YPdSn2 [P4/nmm] was studied in DFT (r2SCAN), where its mean net atomic charge of Y from Bader analysis equals 1.71 e, its mean net atomic charge of Pd from Bader analysis equals -1.17 e and its mean net atomic charge of Sn from Bader analysis equals -0.27 e.
LiGa [Fd3̄m, no. 227] was studied in DFT (r2SCAN), where its mean net atomic charge of Li from Bader analysis equals 0.85 e and its mean net atomic charge of Ga from Bader analysis equals -0.85 e.
Within DFT (r2SCAN), Li₁₁GeAs₅ [Cm, no. 8] is found to have a mean net atomic charge of Li from Bader analysis of 0.86 e, a mean net atomic charge of Ge from Bader analysis of 0.39 e and a mean net atomic charge of As from Bader analysis of -1.97 e.
VNi₄Pt₃ [I4/mmm, no. 139] was studied in DFT (r2SCAN), where its mean net atomic charge of V from Bader analysis equals 1.25 e, its mean net atomic charge of Ni from Bader analysis equals 0.13 e and its mean net atomic charge of Pt from Bader analysis equals -0.59 e.
C₂₀H₁₈CoN₆O₁₀ [P1̄, no. 2] was studied in r²SCAN+rVV10, where its mean net atomic charge of Co from Bader analysis equals 1.42 e, its mean net atomic charge of C from Bader analysis equals 0.65 e, its mean net atomic charge of O from Bader analysis equals -1.25 e, its mean net atomic charge of N from Bader analysis equals -1.33 e and its mean net atomic charge of H from Bader analysis equals 0.34 e.
Within r²SCAN+rVV10, RbAuTe₄ [C2/c, no. 15] is found to have a mean net atomic charge of Rb from Bader analysis of 0.81 e, a mean net atomic charge of Au from Bader analysis of -0.29 e and a mean net atomic charge of Te from Bader analysis of -0.13 e.
Within DFT (r2SCAN), Mg₃WO₆ [P2₁/c, no. 14] is found to have a mean net atomic charge of Mg from Bader analysis of 1.77 e, a mean net atomic charge of W from Bader analysis of 3.16 e and a mean net atomic charge of O from Bader analysis of -1.41 e.
Within DFT (r2SCAN), Mg₂In₃Sn₄ [C2/m, no. 12] is found to have a mean net atomic charge of Mg from Bader analysis of 1.48 e, a mean net atomic charge of In from Bader analysis of 0.12 e and a mean net atomic charge of Sn from Bader analysis of -0.83 e.